Crystal & Symmetry & Method & Result \\
\hline
trigonal Nb$_{10}$Si$_{7}$ & P$\bar{3}$1m & r2SCAN & bare intraband plasma frequency ħω_p 2.77 eV; minimum Drude plasma frequency over polarization directions 2.72 eV; lowest-energy plasmon 20.61 eV; plasmonic figure of merit −ε′/ε″ at 633 nm 0.03; solar absorptivity of the opaque material 42 %; daylight transmission at 10 nm thickness 24 % \\
tetragonal Be$_{2}$BaAs$_{2}$ & I4/mmm & r2SCAN & in-plane electron effective mass m*$_{ab}$ 0.35 m_0; effective mass of electrons along the crystallographic c axis 2.8 m_0 \\
Li2EuGeO4 & I-42m & HSE06 & calculated band gap E$_{g}$ 2.0 eV \\
tetragonal NiSi$_{3}$P$_{4}$ & I$\bar{4}$2m & r2SCAN & modulus of rigidity 70.5 GPa; modulus of elasticity 176 GPa; Poisson's ratio (μ) 0.25; crystal density 3.20 g/cc; bulk modulus of elasticity 116 GPa; Ranganathan–Ostoja-Starzewski anisotropy index 0.36 \\